Calculated properties

| Crystal | Symmetry | Functional | Formation energy [eV/atom] |
|---|---|---|---|
| wurtzite-stannite Cu2CdSiSe4 | - | r²SCAN | -0.47 |
| SrPdS2 | Cmcm, no. 63 | r2SCAN+rVV10 | -1.38 |
| LuZrNi4 | F-43m, no. 216 | r²SCAN | -0.42 |
| double perovskite LiLa2NbO6 | - | r²SCAN | -3.33 |